r2SCAN meta-GGA predicts that Mg2SnF6 (P-31m) has a ΔEf of -3.3 eV per atom.
derived from AMSET without the carriers' screening of phonons (r2SCAN's bands fitted to HSE06's, with spin-orbit coupling), and from the phonons' Boltzmann equation (r2SCAN) gives Ag2HgSiTe4 (I-4) (temperature: 300) a figure of merit zT at 600 K and optimal hole doping, with κl scaled from its 300 K value of 1.48.
optPBE-vdW gives TaSn3S4Te4 (Pm) (on the lattice of TaMo3S4Te4) a DOS near EF (about ±0.4 eV) of 0.442 states/eV per atom.
r2SCAN meta-GGA gives InGa3Al2Sb6 (Cm) an orientationally averaged effective hole mass (harmonic average) of 0.096 m_e, a Γ-point frequency of the computational cell's topmost phonon branch of 317.6 cm^-1 and an enthalpy of mixing ΔH_mix from the Cm end members Ga2AlSb3 and In2AlSb3 of 6.686 meV atom⁻¹.